Within r2SCAN meta-GGA, Zr<sub>3</sub>Fe<sub>2</sub>Si<sub>3</sub> [Cmcm, #63] is found to have a surface energy of the lowest termination of the easiest face of 1.73 J/m².